According to r2SCAN, InGa7Sn2 in Cmmm has an In 5s contribution to N(E_F) in states per eV per In atom of 0.10, an In 5p contribution to N(E_F) in states per eV per In atom of 0.23, a Ga 4s contribution to N(E_F) in states per eV per Ga atom of 0.079, a Ga 4p contribution to N(E_F) in states per eV per Ga atom of 0.24, a Sn 5s contribution to N(E_F) in states per eV per Sn atom of 0.073 and a Sn 5p contribution to N(E_F) in states per eV per Sn atom of 0.37.

According to r2SCAN, hexagonal WSi2 in P6222 has a calculated min. direct gap of 0.82 eV.

At the r2SCAN level, the (100) facet of antiperovskite CCo3Mg (remark: on the MgCo side of (100), N next to Co and Mg, H to Co) shows a r2SCAN NH3* dissociation barrier of 0.65 eV, a DFT-r2SCAN energy of side-by-side NH3 dissociation products of -1.83 eV and a transition-state energy E_TS for dissociative adsorption of NH3 (r²SCAN) of -0.196 eV.

At the r2SCAN level, Li5ZnSi2 in I-42d shows a minimum plasma energy over polarizations of 4.68 eV, a principal plasma energy ratio ħω_p,mid/ħω_p,max of 0.95, a solar absorptance α_s (flat surface) of 48 %, a T_vis (daylight, 10 nm thick film) of 66 %, a plasmonic quality factor −ε_1/ε_2 at 633 nm of 0.00 and a reflectance R at λ = 633 nm of 16 %.

According to HSE06, holes in NaSmSe2 in R-3m has a thermopower S with 1e+18 carriers/cm³ at 600 K of 698 μV/K, a thermopower S with 1e+19 carriers/cm³ at 600 K of 500 μV/K, a thermopower S with 1e+20 carriers/cm³ at 600 K of 304 μV/K and a thermopower S with 1e+21 carriers/cm³ at 600 K of 124 μV/K.

At the r2SCAN level, CdPtUO6 in P-31c shows a 4d-projected electron count per Cd site in the occupied bands of 9.9, a Cd 4d-band center vs. VBM (occupied states) of -6.88 eV, a 5d-projected electron count per Pt site in the occupied bands of 7.6, a Pt 5d-band center vs. VBM (occupied states) of -4.05 eV, a 6d-projected electron count per U site in the occupied bands of 1.6 and a U 6d-band center vs. VBM (occupied states) of -4.46 eV.

According to r2SCAN+rVV10, orthorhombic Au2CsPSe4 in I222 has a nearest-neighbour bond length d(P–Se) of 2.24 Å, a nearest-neighbour bond length d(Au–Se) of 2.43 Å and a nearest-neighbour bond length d(Cs–Se) of 3.67 Å.

At the LDA+U level, monoclinic barium zinc nickel oxide Ba3Zn2NiO6 in C2 (remark: doubtful: it includes the strain energy of another functional's geometry) shows a ΔE_mix vs. P3121 BaZnO2 and P3121 BaNiO2 of 3.852 meV/atom.